Calculated properties

| Formula | Space group | System | Theory | Remark | Result |
|---|---|---|---|---|---|
| orthorhombic CaP4Sr2 | Fdd2, no. 43 | hole carriers | r2SCAN with spin–orbit coupling | The undoped crystal's own electrons and holes change the coefficient by 10 μV/K or more up to 10¹⁸ per cm³ at 900 K, and the second set's often at heavier doping and lower temperature too. Those values hang on the gap, and on giving electrons and holes the same relaxation time. r2SCAN usually makes a gap too narrow. HSE06 gives these bands a gap of 1.50 eV | absolute Seebeck coefficient S(T = 300 K) at doping level N = 1e+18 cm⁻³ 670 μV/K; absolute Seebeck coefficient S(T = 300 K) at doping level N = 1e+19 cm⁻³ 472 μV/K; absolute Seebeck coefficient S(T = 300 K) at doping level N = 1e+20 cm⁻³ 276 μV/K; absolute Seebeck coefficient S(T = 300 K) at doping level N = 1e+21 cm⁻³ 93 μV/K |
| La2SiO4(CN2) | P-1 | electrons | r2SCAN with spin–orbit coupling | The electrons are so heavy that they may hop rather than move in bands, which the calculation assumes | absolute Seebeck coefficient S(T = 300 K) at doping level N = 1e+18 cm⁻³ -762 μV/K; absolute Seebeck coefficient S(T = 300 K) at doping level N = 1e+19 cm⁻³ -564 μV/K; absolute Seebeck coefficient S(T = 300 K) at doping level N = 1e+20 cm⁻³ -365 μV/K; absolute Seebeck coefficient S(T = 300 K) at doping level N = 1e+21 cm⁻³ -166 μV/K |
| tetragonal Ba4OPSb | I4mm, no. 107 | electron carriers | HSE06 with spin–orbit coupling | - | absolute Seebeck coefficient S(T = 300 K) at doping level N = 1e+18 cm⁻³ -351 μV/K; absolute Seebeck coefficient S(T = 300 K) at doping level N = 1e+19 cm⁻³ -168 μV/K; absolute Seebeck coefficient S(T = 300 K) at doping level N = 1e+20 cm⁻³ -49 μV/K |
| molybdite (molybdenum(VI) oxide) | - | electron carriers | r2SCAN with spin–orbit coupling | - | absolute Seebeck coefficient S(T = 300 K) at doping level N = 1e+18 cm⁻³ -605 μV/K; absolute Seebeck coefficient S(T = 300 K) at doping level N = 1e+19 cm⁻³ -407 μV/K; absolute Seebeck coefficient S(T = 300 K) at doping level N = 1e+20 cm⁻³ -215 μV/K; absolute Seebeck coefficient S(T = 300 K) at doping level N = 1e+21 cm⁻³ -65 μV/K |
| loellingite iron diarsenide | - | hole carriers | HSE06 with spin–orbit coupling | - | absolute Seebeck coefficient S(T = 300 K) at doping level N = 1e+18 cm⁻³ 468 μV/K; absolute Seebeck coefficient S(T = 300 K) at doping level N = 1e+19 cm⁻³ 274 μV/K; absolute Seebeck coefficient S(T = 300 K) at doping level N = 1e+20 cm⁻³ 126 μV/K |
| monoclinic MgO4Zn3 | Cm, no. 8 | electron carriers | r2SCAN with spin–orbit coupling | - | absolute Seebeck coefficient S(T = 300 K) at doping level N = 1e+18 cm⁻³ -316 μV/K; absolute Seebeck coefficient S(T = 300 K) at doping level N = 1e+19 cm⁻³ -138 μV/K; absolute Seebeck coefficient S(T = 300 K) at doping level N = 1e+20 cm⁻³ -38 μV/K |
| trigonal InLaO6Te | P312, no. 149 | electron carriers | HSE06 with spin–orbit coupling | - | absolute Seebeck coefficient S(T = 300 K) at doping level N = 1e+18 cm⁻³ -398 μV/K; absolute Seebeck coefficient S(T = 300 K) at doping level N = 1e+19 cm⁻³ -208 μV/K; absolute Seebeck coefficient S(T = 300 K) at doping level N = 1e+20 cm⁻³ -66 μV/K |
| SrCaS6 | C2 | holes | HSE06 with spin–orbit coupling | - | absolute Seebeck coefficient S(T = 300 K) at doping level N = 1e+18 cm⁻³ 460 μV/K; absolute Seebeck coefficient S(T = 300 K) at doping level N = 1e+19 cm⁻³ 266 μV/K; absolute Seebeck coefficient S(T = 300 K) at doping level N = 1e+20 cm⁻³ 101 μV/K; absolute Seebeck coefficient S(T = 300 K) at doping level N = 1e+21 cm⁻³ 26 μV/K |
| Mg2ScNbO6 | R3 | holes | HSE06 with spin–orbit coupling | - | absolute Seebeck coefficient S(T = 300 K) at doping level N = 1e+18 cm⁻³ 652 μV/K; absolute Seebeck coefficient S(T = 300 K) at doping level N = 1e+19 cm⁻³ 455 μV/K; absolute Seebeck coefficient S(T = 300 K) at doping level N = 1e+20 cm⁻³ 268 μV/K; absolute Seebeck coefficient S(T = 300 K) at doping level N = 1e+21 cm⁻³ 133 μV/K |
| CaTi(PO4)2 | C2/m | holes | r2SCAN with spin–orbit coupling | - | absolute Seebeck coefficient S(T = 300 K) at doping level N = 1e+18 cm⁻³ 730 μV/K; absolute Seebeck coefficient S(T = 300 K) at doping level N = 1e+19 cm⁻³ 531 μV/K; absolute Seebeck coefficient S(T = 300 K) at doping level N = 1e+20 cm⁻³ 333 μV/K; absolute Seebeck coefficient S(T = 300 K) at doping level N = 1e+21 cm⁻³ 138 μV/K |
| C14H18CdO12S2 | P-1 | holes | r2SCAN with spin–orbit coupling | The holes are so heavy that they may hop rather than move in bands, which the calculation assumes | absolute Seebeck coefficient S(T = 300 K) at doping level N = 1e+18 cm⁻³ 675 μV/K; absolute Seebeck coefficient S(T = 300 K) at doping level N = 1e+19 cm⁻³ 477 μV/K; absolute Seebeck coefficient S(T = 300 K) at doping level N = 1e+20 cm⁻³ 282 μV/K; absolute Seebeck coefficient S(T = 300 K) at doping level N = 1e+21 cm⁻³ 108 μV/K |
| C16H14CdN6S4 | P-1 | electrons | HSE06 with spin–orbit coupling | The electrons are so heavy that they may hop rather than move in bands, which the calculation assumes | absolute Seebeck coefficient S(T = 300 K) at doping level N = 1e+18 cm⁻³ -702 μV/K; absolute Seebeck coefficient S(T = 300 K) at doping level N = 1e+19 cm⁻³ -503 μV/K; absolute Seebeck coefficient S(T = 300 K) at doping level N = 1e+20 cm⁻³ -304 μV/K; absolute Seebeck coefficient S(T = 300 K) at doping level N = 1e+21 cm⁻³ -90 μV/K |